Simulation summary

1. BaBiPbRh [Cmcm, #63]: r²SCAN+rVV10 net moment 0.00 μB/atom
2. TmHg3 [P63/mmc]: DFT-r2SCAN (remark: 4f moments left out) net moment 0.00 μB/atom
3. GeVZr [P4/nmm, #129]: DFT-PBE net moment 0.00 μB/atom
4. As2CaSn [I-42d, #122]: DFT-PBE net moment 0.00 μB/atom
5. tetragonal perovskite potassium trifluorochromate(II): DFT-PBE net moment 0.00 μB/atom
6. C11b CuHf2: DFT-r2SCAN net moment 0.00 μB/atom
7. As2KNiV [P4/nmm, #129]: DFT-r2SCAN net moment 0.00 μB/atom
8. USi2B2 [I4/mmm]: DFT-r2SCAN net moment 0.56 μB/atom